First-principles data

DFT-r2SCAN gives rhombohedral Rb$_2$ScNp$_3$O$_{12}$ (R$\bar{3}$m) a states at Fermi level with spin-orbit coupling of 0.53 per eV per atom.
DFT-r2SCAN predicts that Mn2AuN (P63/mmc) has a states at Fermi level with spin-orbit coupling of 0.36 per eV per atom.